At the r2SCAN meta-GGA level, tetragonal Pb₂ZnF₆ in P4₂/ncm shows an energy above hull of 0.0 meV/atom, a cohesive energy of 3.95 eV/atom, a density of 7.76 g/cm³ and a formation energy with spin-orbit coupling of -2.491 eV/atom.